| Crystal | Space group | Method | Remark | Result |
|---|---|---|---|---|
| Cu$_4$Zn$_3$Ga$_2$ | R$\bar{3}$m | r2SCAN meta-GGA | - | volume of the conventional unit cell (hexagonal axes, Z = 3) 367.7 Å³ |
| GaInAsSb | R3m | DFT (PBE) | - | cell volume (hexagonal axes, 12 atoms) 358.0 Å³ |
| B2 YbCd | - | BEEF-vdW | - | unit cell volume (2 atoms) 56.40 Å³; volume per atom 28.20 Å³ |
| Ga$_7$AlAs$_8$ | P$\bar{4}$m2 | GFN1-xTB (tight binding) | - | cell volume V 381.1 Å³; number of formula units Z 1; volume per atom 23.82 Å³ |
| CdZnSSe | P-6m2 | r2SCAN meta-GGA | - | cell volume V 158.0 Å³; number of formula units Z 2 |
| rhombohedral Zr2Rh4AlBi | #166 | r2SCAN meta-GGA | - | cell volume V (hexagonal axes, Z = 3) 410.2 Å³; volume per atom 17.09 Å³ |
| ZrZn$_2$Ge | P4/mmm | r2SCAN meta-GGA | - | volume of the conventional unit cell 65.61 Å³; number of formula units Z 1 |
| Al$_2$BiO$_5$ | C2/c | MACE-MPA-0 (machine-learned potential) | - | cell volume V 363.8 Å³; number of formula units Z 4 |
| RuNi$_3$Ag$_3$Al | R3m | SevenNet-0 (machine-learned potential) | - | unit cell volume (hexagonal axes, Z = 3) 340.7 Å³ |
| FeCl$_2$F$_6$ | R$\bar{3}$ | r²SCAN+D3(BJ) | doubtful | volume of the unit cell (hexagonal axes) 397.5 Å³; number of formula units Z 3 |
| Heusler Mn2VGa | Fm-3m | LAK | - | cell volume V (16 atoms) 238.7 Å³ |
| Sc3C | Immm | PET-OMAD-S (machine-learned potential) | - | unit-cell volume 151.9 Å³; number of atoms in the cell 8 |
| RbCd2P3 | Imm2 | r2SCAN meta-GGA | - | unit cell volume (12 atoms) 300.4 Å³ |
| TiTa$_7$ | P4/mmm | DFT (PBEsol) | - | volume of the unit cell 140.1 Å³; number of atoms in the cell 8 |
| GaAl$_4$P$_2$As$_3$ | I$\bar{4}$m2 | B3LYP | - | unit cell volume 450.9 Å³; number of formula units Z 2 |
| Sr$_2$AgZn$_3$Si$_4$ | P$\bar{4}$m2 | r2SCAN meta-GGA | - | volume of the unit cell (Z = 1) 193.5 Å³ |
| Ge4TeSe3 | Pm-3m | DFT-LDA | - | cell volume 181.1 Å³; number of formula units Z 1; volume per atom 22.64 Å³ |
| TaMoAsSb | Imm2 | PET-OMAD-S (machine-learned potential) | - | volume of the conventional unit cell (8 atoms) 146.6 Å³ |
| YGa | Cmcm | DFT (PBEsol) | - | unit cell volume (Z = 4) 185.2 Å³ |
| Fe$_4$ZnC$_2$ | Pnma | r2SCAN meta-GGA | - | unit-cell volume 280.6 Å³; number of formula units Z 4 |
| AlHfO2(BO3) | P-1 | r2SCAN meta-GGA | - | unit-cell volume (16 atoms) 154.9 Å³ |
| Pt$_3$Au | Pm$\bar{3}$m | AM05 | - | cell volume V 61.89 Å³; number of atoms in the cell 4; volume per atom 15.47 Å³ |
| RuPb$_2$ | P4/mmm | r2SCAN meta-GGA | - | cell volume V (3 atoms) 72.53 Å³; volume per atom 24.18 Å³ |
| CsInBr$_2$ | R$\bar{3}$m | LAK | - | cell volume V (hexagonal axes) 523.8 Å³; number of atoms in the cell 12 |